Calculated properties

Q: What does r2SCAN give for Ag6AuSn (Pmm2)?
A: The energy above hull is 20 meV/atom, the cohesive energy is 3.00 eV/atom, the states at Fermi level is 0.27 per eV per atom, the unenhanced Sommerfeld coefficient is 5.04 mJ/(mol K²), the density is 11.09 g/cm³ and the formation energy with spin-orbit coupling is -0.013 eV/atom.